Computed values

Compound, Space group, Functional, Wavelength (dip in reflectance) [nm], Reflectance (dip in reflectance) [%]
Ba2Pt3ZnGa4, #115, r2SCAN, 410, 43